According to r2SCAN, Fe$_{3}$Co$_{2}$ (R$\bar{3}$m) has a μ_0M_s of 2.47 T and a spin polarization at E$_{F}$ of -38 %. When Co0.4Fe0.6 (alloy) is measured, the saturation magnetisation is 2.45 T (film, electrodeposited with boron reducer, as deposited).
According to r2SCAN, Tl$_{3}$F$_{4}$ (R$\bar{3}$m) has a conduction-band density-of-states effective mass of 6.1 m_0, an effective density of states for electrons at T = 300 K of 3.7e+20 cm^-3, an energy separation to the next conduction band of 1.16 eV, a hole effective mass m$_{p}$* of 7.3 m_0, a valence-band density-of-states effective mass of 13 m_0 and an effective valence band density of states (300 K) of 1.1e+21 cm^-3.
At the HSE06 level, Li2AuCuTe2 (P-6m2) shows a density of states within about 0.2 eV of the Fermi energy of 0.011 states/eV per atom.
According to r2SCAN, SrCrO$_{4}$ (I4$_{1}$/amd) has a hole effective mass in the ab plane of 4.5 m_0 and a hole mass parallel to the c-axis of 10 m_0.
At the LDA level, CsNO$_{2}$ (Cm) shows a lowest zone-center optical phonon frequency (negative if imaginary) of 57.17 cm-1.
At the r²SCAN shifted to the HSE06 gap level, Tl$_{3}$Zn$_{2}$SnF$_{9}$ (P$\bar{3}$m1) shows an index of refraction at 589 nm for light polarized perpendicular to the c-axis of 1.92 and a refractive index along the c axis at 589 nm of 1.91.
At the r2SCAN level, Sr$_{3}$CaIrO$_{6}$ (R$\bar{3}$c) shows an averaged Sr self-IFC of 111 N/m, an averaged Ca self-IFC of 170 N/m, an averaged Ir self-IFC of 596 N/m and an averaged O self-IFC of 149 N/m.
At the r2SCAN level, ScZr$_{2}$Ir$_{4}$Zn (R$\bar{3}$m) shows a net spin moment of 0.11 μ_B/atom.
According to r2SCAN, InAl$_{6}$Sb$_{7}$ (R3m) has a lowest zone-center optical phonon frequency (negative if imaginary) of 27.38 cm-1.
According to r²SCAN+rVV10, Be$_{2}$BO$_{3}$H (R$\bar{3}$c) (-3% (0001) biaxial strain) has a directionally averaged hole effective mass (harmonic mean) of 1.435 m_0, an E$_{strained}$ − E$_{unstrained}$ of 24.51 meV per atom and a mean in-plane stress (negative in compression) of -13.91 GPa.
At the r2SCAN level, HfMoSn4 (I4/mcm) shows a DOS at E$_{F}$ with SOC of 0.17 per eV per atom.
According to r2SCAN, the (102) facet of LaCuOTe (P4/nmm) (top layer CuO, then Te) has an energy of occupied surface states above the valence band maximum of 0.34 eV and a scalar surface stress ½ Tr f (positive if tensile) of 1.1 N/m.